First-principles data

With r2SCAN, we obtain for Au₄Sc (#15) a magnetic moment of 0.00 μB per formula unit. Calculations on Cr₂CClF (#156) with r2SCAN+rVV10 yield a magnetic moment of 0.00 μB per formula unit. With r2SCAN, we obtain for ZnMnNiY (#160) (remark: another spin order may be lower) a magnetic moment of 3.87 μB per formula unit. With PBEsol+SOC, we obtain for UPTe (I4/mmm) (remark: doubtful; other calculations of this phase find no net moment) a magnetic moment of 1.01 μB per formula unit. With PBEsol+U, we obtain for Mn₂SrBa₂O₈ (#166) (remark: another spin order may be lower) a magnetic moment of 4.00 μB per formula unit. Calculations on Hg7Cd8OsTe8S8 (P1) with r2SCAN+rVV10 yield a magnetic moment of 0.00 μB per formula unit. With WC, we obtain for ZrTi₂VN₄ (#10) (remark: another spin order may be lower) a magnetic moment of 0.65 μB per formula unit. With r2SCAN+rVV10, we obtain for Sb₃Te₇ (#12) a magnetic moment of 0.00 μB per formula unit. Calculations on TiScFeS₄ (#74) with r2SCAN yield a magnetic moment of 3.00 μB per formula unit. With r2SCAN+rVV10, we obtain for Pb₄Cs₃Cl₁₂ (#204) a magnetic moment of 0.00 μB per formula unit. Calculations on Au₆CrHf (#123) with LDA (remark: not the ground state) yield a magnetic moment of 4.72 μB per formula unit. With PBEsol, we obtain for CoZnAl2 (Cmcm) a magnetic moment of 0.23 μB per formula unit. With r2SCAN, we obtain for HfNdSbO₆ (#149) (remark: 4f moments left out) a magnetic moment of 0.00 μB per formula unit. With r2SCAN+rVV10, we obtain for PtCu₂TlO₄ (#139) a magnetic moment of 0.00 μB per formula unit. Calculations on SnInCo₂Ir₂Hf₂ (#115) with WC (remark: another spin order may be lower) yield a magnetic moment of 3.00 μB per formula unit. Calculations on MnNaF₃ (#62) with PBEsol (remark: in its own antiferromagnetic order) yield a magnetic moment of 0.00 μB per formula unit.